## K₂CoF₂Br₂ (space group C2/m)
HISS results
net magnetization: 0.43 μB per atom

## chalcopyrite BeSnAs₂
HSE06+SOC results
undoped conductivity σ divided by scattering time τ at 600 K: 3.4e-05 ×10¹⁸ per Ω m s
undoped conductivity σ divided by scattering time τ at 900 K: 0.0038 ×10¹⁸ per Ω m s